When ZrSPo [#62] (uniaxial [100] strain of +2%) is calculated with LDA, the calculated band gap is 0.0 eV.

We ran HSE06 on As₂Ga₂S₃Te₃ [#160] (biaxially strained by +1% in the (0001) plane) and found that its calculated band gap is 0.0 eV.

We ran HSE06 on a random alloy of GeSn (Sn content 88.9%) [#227] and found that its calculated band gap is 0.0 eV.

We ran HSE06 on C20H22N2O10 [P-1] and found that its calculated band gap is 3.1 eV.

We ran DD-RSH-CAM on delafossite CuAlO₂ [#166] (biaxially strained by -2% in the (11-20) plane) and found that its calculated band gap is 4.5 eV.

We ran r²SCAN on Ag₂TeO₄ [#55] and found that its calculated band gap is 0.0 eV.

When ordered Hf₀.₅Zr₀.₅Ni₂ [#164] is calculated with HSE06, the calculated band gap is 0.0 eV.

We ran LDA on Cs₂Na₃LiP₂ [#6] and found that its calculated band gap is 0.5 eV.

We ran HSE06 on Y₃MnO₆ [#36] and found that its calculated band gap is 2.9 eV.

We ran HSE06 on Cr2(CN2)3 [R-3c] and found that its calculated band gap is 3.0 eV.

When Rb₄OF₂ [#55] is calculated with r²SCAN+rVV10, the calculated band gap is 2.0 eV.

We ran vdW-DF2 on AgCuHgSnS₄ [#82] (biaxially strained by +1% in the (100) plane) and found that its calculated band gap is 0.0 eV.

We ran r²SCAN on Co₂B [#140] ((001) plane strained biaxially by +1.6%, remaining dimensions unchanged) and found that its calculated band gap is 0.0 eV. As measured, unstrained Co2B (I4/mcm) has a band gap of 0 eV (a metal, no gap).

We ran HSE06+D3(BJ) on a sheet of NbMoS₂Se₂ [#12] (2L) and found that its calculated band gap is 0.0 eV.

We ran MS2 on In₂GaP₂As [#71] (at 15 gigapascals) and found that its calculated band gap is 0.0 eV.

When Pb₂NbO₂(SeO₃)₂Cl [#4] is calculated with HSE06+D3, the calculated band gap is 3.6 eV. In experiments on Pb2NbO2(SeO3)2Cl (monoclinic), the band gap is 3.67 eV.

When WPd₆Cu₅ [#65] is calculated with r²SCAN, the calculated band gap is 0.0 eV.

When YCuZnAs2 [P3m1] is calculated with HSE06, the calculated band gap is 0.5 eV.

When In₃AsS₃ [#8] is calculated with HSE06, the calculated band gap is 1.2 eV.

When Cu2HfS3 [P21/m] is calculated with HSE06, the calculated band gap is 1.5 eV.

When Sc₃Se [#82] is calculated with HISS, the calculated band gap is 0.0 eV.

When Mg₂V(PO₄)(P₂O₇) [#14] is calculated with HSE06, the calculated band gap is 3.4 eV.

When Cu₂Ga₂STe₃ [#5] (under +5.4% shear between [100] and [010]) is calculated with r²SCANh, the calculated band gap is 1.3 eV.

When Al₄Se₄TeS [#25] (biaxially strained by +1.5% in the (100) plane) is calculated with evGW@r²SCAN, the calculated band gap is 4.2 eV.